{"formula": "cubic Co₃Ge", "sg": "#221", "xc": "PBEsol+DMFT", "electronic heat capacity coefficient γ [mJ/(mol K²)]": 47.96}
{"formula": "hexagonal MnAl₅", "sg": "#189", "xc": "PBEsol+DMFT", "electronic heat capacity coefficient γ [mJ/(mol K²)]": 5.658}
{"formula": "V3Al", "sg": "P4/mmm", "xc": "PBEsol+DMFT", "electronic heat capacity coefficient γ [mJ/(mol K²)]": 8.444}
{"formula": "tetragonal Mg₄Co", "sg": "#87", "xc": "PBEsol+DMFT", "electronic heat capacity coefficient γ [mJ/(mol K²)]": 6.155}
{"formula": "3R-NbS₂", "xc": "PBEsol+DMFT", "electronic heat capacity coefficient γ [mJ/(mol K²)]": 7.419, "experiment": "NbS2 (phase not stated): Sommerfeld coefficient 10.71 mJ/(mol K²)"}
{"formula": "orthorhombic Mg₃HfTi₂Pd₆", "sg": "#65", "xc": "PBEsol+DMFT", "electronic heat capacity coefficient γ [mJ/(mol K²)]": 28.86}
{"formula": "Sr2Zn3NiSi4N2", "sg": "C222", "xc": "PBEsol+DMFT", "electronic heat capacity coefficient γ [mJ/(mol K²)]": 6.00}
{"formula": "rhombohedral CrMo₃Ru₂", "sg": "#166", "case": "+2.4% biaxial strain in the (11-20) plane, other dimensions held", "xc": "PBEsol+DMFT", "electronic heat capacity coefficient γ [mJ/(mol K²)]": 10.302}
{"formula": "TiV3", "sg": "P4/nmm", "xc": "PBEsol+DMFT", "electronic heat capacity coefficient γ [mJ/(mol K²)]": 21.284, "experiment": "V0.75Ti0.25 (alloy, bcc, Im-3m): Sommerfeld coefficient 10.6 mJ/(mol K²) (normal state)"}
{"formula": "Ti2TaZn6", "sg": "P6/mmm", "xc": "PBEsol+DMFT", "electronic heat capacity coefficient γ [mJ/(mol K²)]": 21.924}
{"formula": "tetragonal RhSn₂", "sg": "#140", "xc": "PBEsol+DMFT", "electronic heat capacity coefficient γ [mJ/(mol K²)]": 2.853}
{"formula": "hexagonal TiAs", "sg": "#187", "xc": "PBEsol+DMFT", "electronic heat capacity coefficient γ [mJ/(mol K²)]": 11.794}
{"formula": "Ir4Co", "sg": "R-3m", "xc": "PBEsol+DMFT", "electronic heat capacity coefficient γ [mJ/(mol K²)]": 25.185}
{"formula": "tetragonal ZrTaNbRu₃", "sg": "#99", "xc": "PBEsol+DMFT", "electronic heat capacity coefficient γ [mJ/(mol K²)]": 14.790}
{"formula": "tetragonal Fe₃B", "sg": "#121", "case": "-2.4% biaxial strain in the (100) plane", "xc": "PBEsol+DMFT", "electronic heat capacity coefficient γ [mJ/(mol K²)]": 38.840}
{"formula": "orthorhombic TiNb₅C₂As₂", "sg": "#38", "xc": "PBEsol+DMFT", "electronic heat capacity coefficient γ [mJ/(mol K²)]": 12.76}
{"formula": "orthorhombic Co₄Al₃Ge", "sg": "#47", "case": "-2% uniaxial strain along [001]", "xc": "PBEsol+DMFT", "electronic heat capacity coefficient γ [mJ/(mol K²)]": 16.088}
{"formula": "ZrRuGa", "sg": "Imma", "xc": "PBEsol+DMFT", "electronic heat capacity coefficient γ [mJ/(mol K²)]": 7.965}
{"formula": "hexagonal Co₇Ag", "sg": "#187", "xc": "PBEsol+DMFT", "electronic heat capacity coefficient γ [mJ/(mol K²)]": 175.52}
{"formula": "monoclinic CoAu₅In₄", "sg": "#8", "xc": "PBEsol+DMFT", "electronic heat capacity coefficient γ [mJ/(mol K²)]": 15.38}
{"formula": "cubic MoPtPdCu", "sg": "#216", "xc": "PBEsol+DMFT", "electronic heat capacity coefficient γ [mJ/(mol K²)]": 14.256}
{"formula": "tetragonal TaRh₂Al", "sg": "#123", "xc": "PBEsol+DMFT", "electronic heat capacity coefficient γ [mJ/(mol K²)]": 4.704}
{"formula": "Ti2PtAl3", "sg": "Cmmm", "xc": "PBEsol+DMFT", "electronic heat capacity coefficient γ [mJ/(mol K²)]": 12.984}
{"formula": "tetragonal Ti₃Cu₄", "sg": "#139", "case": "-1% biaxial strain in the (001) plane", "xc": "PBEsol+DMFT", "electronic heat capacity coefficient γ [mJ/(mol K²)]": 16.520}